| Formula | Symmetry | System | Functional | Near-Fermi-level density of states (DOS, window half-width ≈ 0.2 eV) [states/eV per atom] |
|---|---|---|---|---|
| Ta5Mo3(110) | P4/mmm, tetragonal | 11.4 Å film | DFT (PBEsol) | 0.815 |